Computed values

Calculations on magnesium nitride (R3̄c, No. 167) (+1% [0001] uniaxial strain, lateral dimensions fixed) with PET-MAD-S 1.6+D3(BJ) (machine-learned potential) yield a strain energy Es of 0.751 meV atom⁻¹ and a uniaxial stress (tension positive) of 2.046 GPa.
Calculations on AlIn₂AsP₂ (P2, No. 3) with r²SCAN+rVV10 yield a mean atomic volume of 24.4 Å3/atom.
With r²SCAN+U, we obtain for Ba4PuNb3O12 (Im-3m) a maximum integrated spin magnetization within an atomic sphere of 4.12 Bohr magnetons.
Calculations on Mg₂GeSiN₄ (I4̄, No. 82) with AFQMC yield a cohesive energy of 4.931 eV atom⁻¹.
With r²SCAN+rVV10, we obtain for BiYSe₂ (R3̄m, No. 166) a shear modulus of elasticity of 15 GPa and an elastic modulus (E) of 41 GPa.
With r²SCAN with HSE06 band edges, we obtain for Si_N in 4H-aluminum nitride (Wyckoff site 2a, (x, y, z) = (0, 0, 0.31), atomic chemical potentials minimizing the defect formation energy) (remark: further charges may be stable) a midgap formation energy of 5.90 eV.
With r2SCAN, we obtain for LaMnAs2 (P4/nmm) an unscreened plasma frequency of 3.36 eV, a r.m.s. Fermi speed of 5.26 ×10⁵ m/s, an interconnect figure of merit ρλ of 27.5 ×10⁻¹⁶ Ω m², a minimum plasma energy ħω_p of 0.89 eV, a maximum plasma frequency of 4.06 eV and a resistivity scaling figure of merit ρλ for the best axis of 19.3 ×10⁻¹⁶ Ω m².
With HSE06, we obtain for BaGeTeO₆ (P312, No. 149) a calculated energy band gap of 5.03 eV.
Calculations on electrons in Ag2ZnIn2S5 (Cm) with r²SCAN with spin–orbit coupling (remark: The undoped crystal's own electrons and holes change the coefficient by 10 μV/K or more up to 10¹⁸ per cm³ at 900 K, and the second set's often at heavier doping and lower temperature too. Those values hang on the gap, and on giving electrons and holes the same relaxation time. r2SCAN usually makes a gap too narrow. HSE06 gives these bands a gap of 1.25 eV) yield a Seebeck coefficient at 300 K and a carrier concentration of 1e+18 cm⁻³ of -252 μV/K, a Seebeck coefficient at 300 K and a carrier concentration of 1e+19 cm⁻³ of -95 μV/K and a Seebeck coefficient at 300 K and a carrier concentration of 1e+20 cm⁻³ of -27 μV/K.
In experiments on CaB2O2(OH)4 (C2/c), the density is 2.54 g/cm³ (vimsite). With r2SCAN, we obtain for CaB2O2(OH)4 (C2/c) a volumetric mass density of 2.55 g/cm³, an E_hull (compound itself excluded from the hull) of 0 meV atom⁻¹ and a cohesive energy of 5.21 eV atom⁻¹.
With HSE06 with spin–orbit coupling, we obtain for BiAsSe3 (P21/m) an electrical conductivity per relaxation time σ/τ of the undoped material in its most conductive direction at 300 K of 0.0074 ×10¹⁸ per Ω m s, an electrical conductivity per relaxation time σ/τ of the undoped material in its most conductive direction at 600 K of 0.34 ×10¹⁸ per Ω m s, an electrical conductivity per relaxation time σ/τ of the undoped material in its most conductive direction at 900 K of 1.6 ×10¹⁸ per Ω m s, a σ/τ (no doping, second principal direction, T = 300 K) of 0.0044 ×10¹⁸ per Ω m s, a σ/τ (no doping, second principal direction, T = 600 K) of 0.22 ×10¹⁸ per Ω m s and a σ/τ (no doping, second principal direction, T = 900 K) of 0.99 ×10¹⁸ per Ω m s.
Calculations on the (112) facet of CaSr₄Si₃ (I4/mcm, No. 140) with r2SCAN yield an electron work function of 2.13 eV.
Calculations on SrNa₂F₄ (I4₁/amd, No. 141) with r2SCAN yield a mean atomic volume of 14.1 Å3/atom.
Calculations on the (101) facet of tetragonal SFMO (I4/m, No. 87) (outermost layer a half-occupied layer of Fe, subsurface O) with r2SCAN yield a surface energy γ of 1.11 J m-2.
With r2SCAN, we obtain for HfRhBa₂O₆ (Fm3̄m, No. 225) a magnetic moment at the Rh site of 0.49 Bohr magnetons and a magnetic moment at the O site of 0.07 Bohr magnetons.
Calculations on Ho2O2(SO4) (C2/c) with r2SCAN yield a r2SCAN harmonic volumetric specific heat at 298 K of 2.51 MJ/(m³·K).
Calculations on RbNaMg2As2 (P4mm) with PBEsol yield an enthalpy of formation of -0.62 eV atom⁻¹.
Calculations on the (10-10) surface of Y3Mg3Ir2Ag (P-62m) (ending in Mg over Ir) with r2SCAN yield an electron work function of 3.62 eV.
With HSE06, we obtain for MnPb₂Br₆ (C2/m, No. 12) a calculated Eg (monolayer) of 3.85 eV.
With Boltzmann equation in r²SCAN+U, we obtain for VMg₄O₅ (I4/m, No. 87) a proportion of κ_lat due to intermode phonon tunnelling at 300 K (Boltzmann transport, r²SCAN+U) of 1.61 % and a mode-averaged phonon linewidth normalized by frequency at 300 K in r2SCAN with a Hubbard U correction of 0.7 %.
With r2SCAN, we obtain for AlMnSm₃S₇ (P6₃, No. 173) (600 K) an intragranular κ_lat along the a axis (grain size 100 nm) of 0.78 W/(m·K), a lattice thermal conductivity along the b axis within a single 100 nm grain of 0.78 W/(m·K) and a κL ∥ c (within one 100 nm grain) of 1.1 W/(m·K).
Calculations on Zn₂AuBa₄ (Cmcm, No. 63) with r2SCAN yield a mean atomic volume of 42.9 Å3/atom.
Calculations on SnGe (R3̄m, No. 166) (under 1 GPa pressure) with PBEsol yield an electronic density of states near the Fermi level (within about 0.2 eV) of 0.178 states/eV per atom and a Fermi-surface average of vF of 5.164 10⁵ m/s.
With r2SCAN, we obtain for Zr3IrPt2Al3 (P-62m) a mean ε2 over 800–2500 nm (interband only, no Drude term) of 39.